Computed values

- ErNiGa (Pnma): r2SCAN width of the energy range where the principal components of Re ε differ in sign 0.00 eV, average interband ε₂ between 800 and 2500 nm 41
- In7Ga2Sn2 (C2/m): r2SCAN width of the energy range where the principal components of Re ε differ in sign 0.00 eV, average interband ε₂ between 800 and 2500 nm 94
- SrCu2GeP (I4mm): r2SCAN width of the energy range where the principal components of Re ε differ in sign 0.27 eV, average interband ε₂ between 800 and 2500 nm 8.4
- Sr3Au4Zn7 (C2/m): r2SCAN width of the energy range where the principal components of Re ε differ in sign 0.00 eV, average interband ε₂ between 800 and 2500 nm 47